When PuTaN3 (Pnma) is calculated with r2SCAN meta-GGA, the electron density of states mass is 1.5 m_e, the effective density of conduction states at 300 K is 4.7e+19 per cm³, the distance to the next conduction band of its spin is 0.03 eV, the hole mass is 0.53 m_e, the hole density of states mass is 0.47 m_e and the effective density of valence states at 300 K is 8.2e+18 per cm³. When Sr2ScO3 (P4/nmm) is calculated with r2SCAN meta-GGA, the density is 4.02 g/cm³, the energy above competing phases is 9 meV/atom, the cohesive energy is 5.80 eV/atom and the states at Fermi level is 0.20 per eV per atom. When tetragonal AgMgSn (I4mm, #107) is calculated with BEEF-vdW (remark: doubtful), the density of states within about 0.2 eV of the Fermi level is 0.370 states/eV per atom and the mean Fermi velocity is 10.92 10⁵ m/s. We ran r2SCAN meta-GGA on orthorhombic VMoPt4 (Pmmm, #47) and found that its bulk modulus is 269 GPa. When Mn2Pt5Si (Pbam) is calculated with r2SCAN meta-GGA, the formation energy is -0.67 eV/atom. When orthorhombic BaNiGe (Pnma, #62) is calculated with r2SCAN meta-GGA, the field gradient Vzz (Ba) is -7.72 ×10²¹ V/m², the field gradient's asymmetry (Ba) is 0.69, the quadrupole coupling size (Ba) is 44.1 MHz, the highest NQR line (Ba) is 23.7 MHz, the field gradient Vzz (Ni) is -2.87 ×10²¹ V/m² and the field gradient's asymmetry (Ni) is 0.43. When rhombohedral Y8As4PS3 (R-3m, #166) is calculated with r2SCAN meta-GGA, the plasma frequency is 4.61 eV, the rms Fermi velocity is 8.58 ×10⁵ m/s, the resistivity times mean free path is 20.2 ×10⁻¹⁶ Ω m², the lowest plasma frequency is 4.59 eV, the highest plasma frequency is 4.66 eV and the resistivity times mean free path along best axis is 20.1 ×10⁻¹⁶ Ω m². When Ta2Mo2GeSi (P4mm) is calculated with SevenNet-0 (machine-learned potential), the lowest optical phonon at the zone centre (negative if imaginary) is 69.78 cm⁻¹. We ran r2SCAN meta-GGA on hexagonal Lu2Fe12P7 (P-6, #174) and found that its band centre from the Fermi level (filled shells, P 3p) is -5.45 eV. We ran r2SCAN meta-GGA on cubic TiNbRu2 (Fm-3m, #225) and found that its density is 9.42 g/cm³, its cohesive energy is 6.46 eV/atom and its states at Fermi level is 0.838 per eV per atom. When orthorhombic NaPd3H2 (Cmmm, #65) is calculated with r2SCAN meta-GGA, the elastic constant (C55) is 10.7 GPa and the elastic constant (C66) is 36.8 GPa. When Pt3Zn3Ga (R-3m) is calculated with r2SCAN meta-GGA, the states at the Fermi level per eV per atom of its element (Pt 5d) is 0.20, the states at the Fermi level per eV per atom of its element (Zn 3d) is 0.005, the states at the Fermi level per eV per atom of its element (Ga 4s) is 0.071 and the states at the Fermi level per eV per atom of its element (Ga 4p) is 0.33. We ran r2SCAN meta-GGA on rhombohedral CaAl2As2 (R-3m, #166) (at 600 K) and found that its lattice thermal conductivity (a) is 6.7 W/(m K), its lattice thermal conductivity (b) is 6.7 W/(m K) and its lattice thermal conductivity (c) is 5.8 W/(m K). We ran PBEsol+D3(BJ) on B4 MgSe and found that its lowest optical phonon at the zone centre (negative if imaginary) is 50.50 cm⁻¹, its mean electronic relative permittivity is 4.728, its long-wavelength refractive index (mean over directions) is 2.174 and its birefringence (extraordinary less ordinary index) is 0.033. When MgSe (phase not stated) is measured, the refractive index is 2.48 (at 589 nm). When MgSe (rock salt, Fm-3m) is measured, the electronic permittivity is 5.9. We ran HSE06 hybrid DFT on MgCrO4·5H2O (P-1) and found that its calculated least direct gap is 4.61 eV and its calculated band gap with spin-orbit coupling is 4.56 eV. When hexagonal La3CuGeSe7 (P63, #173) (on the r2SCAN+rVV10 structure) is calculated with r2SCAN+rVV10's gap plus its shift to 300 K, by r2SCAN's harmonic phonons, and in part a learned potential's expansion of a structure that it relaxed and DFT didn't, the calculated band gap is 1.32 eV. In the lab, La3CuGeSe7 (P63) shows a band gap of 2.0 eV (hexagonal, approximate value). When trigonal NiRh2In3 (P-3m1, #164) is calculated with r2SCAN meta-GGA, the absorption of a small sphere in water (400 to 700 nm) is 22 μm²/μm³ and the absorption of a small sphere in water (700 to 1350 nm) is 8.6 μm²/μm³. We ran HSE06 hybrid DFT on ScNbO4 (Cmc21) (+0.8% biaxial strain in the (001) plane) (remark: doubtful: two programs disagree under PBEsol) and found that its shortest distance from O to its first shell of neighbours is 1.783 Å. When the (102) surface of Bi4Au2O9 (P-421c) is calculated with r2SCAN meta-GGA, the surface energy is 0.38 J/m2. When a Sn vacancy in tetragonal Nb2NiRuSn2 (I-42d, #122) (in the growth that favours it most) is calculated with r2SCAN with HSE06 band edges (remark: further charges may be stable), the formation energy with Fermi level at valence band top (charge +2) is 3.69 eV, the formation energy with Fermi level at valence band top (charge +1) is 3.95 eV and the formation energy with Fermi level at valence band top (charge 0) is 4.33 eV. We ran r2SCAN+rVV10 on orthorhombic PS2F (Pnna, #52) and found that its vibrational free energy (50 K) is 59 meV/atom, its vibrational free energy (100 K) is 56 meV/atom, its vibrational free energy (200 K) is 43 meV/atom, its vibrational free energy (298 K) is 22 meV/atom, its vibrational free energy (600 K) is -79 meV/atom and its vibrational free energy (1000 K) is -270 meV/atom. We ran r2SCAN+rVV10 on In0.58Si0.25Mg0.17O1.54 glass (remark: a learned potential made the glass; this method failed its lab check; its conductivities tend to be low) and found that its Allen-Feldman thermal conductivity (600 K) is 0.801 W/(m K). When electron carriers in monoclinic MgCrO4 (C2/m, #12) is calculated with HSE06 with spin–orbit coupling (remark: The electrons are so heavy that they may hop rather than move in bands, which the calculation assumes), the Seebeck coefficient at 900 K (doping 1e+18 per cm³) is -826 μV/K, the Seebeck coefficient at 900 K (doping 1e+19 per cm³) is -628 μV/K, the Seebeck coefficient at 900 K (doping 1e+20 per cm³) is -429 μV/K and the Seebeck coefficient at 900 K (doping 1e+21 per cm³) is -231 μV/K. We ran r2SCAN meta-GGA on cubic ordered GaAs0.875P0.125 (F-43m, #216) (remark: signs depend on the cell's orientation) and found that its Pockels coefficient (r41) is 2.15 pm/V.